Simulation summary

## trigonal Sn2Pt2S7Se (P3m1)
PET-OMAD-S+D3(BJ) (machine-learned potential) results
remark: doubtful: it relaxed to a cell whose proportions differ from the given one's by over 8%
volume of the unit cell: 222.6 Å³
number of formula units Z: 1

## PbTiNAs (P3m1)
DFT-PBE results
volume of the unit cell (4 atoms): 79.87 Å³

## tetragonal mercurous fluoride (I4/mmm)
revPBE+D3 results
volume of the unit cell (8 atoms): 157.4 Å³

## orthorhombic LaPt3Au (Imm2)
DFT-r2SCAN results
volume of the unit cell: 198.2 Å³
number of atoms in the cell: 10
volume per atom: 19.82 Å³

## monoclinic GeSiCSn (Cm)
PET-OMat-S (machine-learned potential) results
volume of the unit cell (Z = 4): 311.0 Å³

## triclinic Al2WO5 (P-1)
DFT-r2SCAN results
volume of the unit cell (Z = 8): 676.5 Å³
volume per atom: 10.57 Å³

## orthorhombic AgNiF3 (Pmn21)
r2SCAN+U results
volume of the unit cell (Z = 2): 126.4 Å³

## Ba2TiGeO6 (P4/mmm)
DFT-HSE06 results
volume of the unit cell (10 atoms): 122.2 Å³

## monoclinic LiAgCuSe2 (C2/m)
DFT-PBEsol results
volume of the unit cell (Z = 2): 209.0 Å³

## cubic ScRhNiGa (F-43m)
LAK results
volume of the unit cell: 239.1 Å³
number of atoms in the cell: 16

## Ho2Co2Hg (P4/mbm)
DFT-PBE results
volume of the unit cell (10 atoms): 194.8 Å³

## Zr5In (Cmmm)
DFT-PBEsol results
volume of the unit cell: 262.4 Å³
number of formula units Z: 2

## RhSn2 (I4/mcm)
r2SCAN+D3(BJ) results
volume of the unit cell: 232.4 Å³
number of formula units Z: 4
volume per atom: 19.36 Å³

## Nb10Ge7 (P-31m)
DFT-PBEsol results
volume of the unit cell (17 atoms): 278.7 Å³

## TiFe (Pm-3m)
DFT-r2SCAN results
volume of the unit cell: 25.39 Å³
number of formula units Z: 1

## Ti2VAu (P42/mmc)
PET-MAD-S 1.6 (machine-learned potential) results
volume of the unit cell (Z = 2): 125.9 Å³

## chalcopyrite silver gallium selenide
DFT-r2SCAN results
volume of the unit cell (16 atoms): 397.7 Å³

## orthorhombic Sc2AlN3 (Cmc21)
PET-OMAD-S (machine-learned potential) results
volume of the unit cell: 289.9 Å³
number of formula units Z: 4

## orthorhombic TiAuB (Cmcm)
BEEF-vdW results
volume of the unit cell (12 atoms): 155.4 Å³

## TbAl4 (Imma)
DFT-PBEsol results
volume of the unit cell (20 atoms): 368.5 Å³

## orthorhombic Ca2PF (Pmmn)
DFT-r2SCAN results
volume of the unit cell (8 atoms): 169.6 Å³

## trigonal Si3GeSn2 (P3m1)
DFT-PBE results
volume of the unit cell: 155.6 Å³
number of formula units Z: 1

## orthorhombic Ca2Pd2Zn (Immm)
HSE12 results
volume of the unit cell (10 atoms): 218.0 Å³

## Dy4Pt4BiSb3 (P-43m)
DFT-r2SCAN results
volume of the unit cell: 291.5 Å³
number of atoms in the cell: 12